First-principles data

Cd4Si3GeP4As4 (P1) was studied in GGA-PBEsol, where its unit cell volume (16 atoms) equals 361.8 Å³.
Ni2GeSi (Pmn21) was studied in GGA-PBEsol, where its cell volume (8 atoms) equals 99.70 Å³.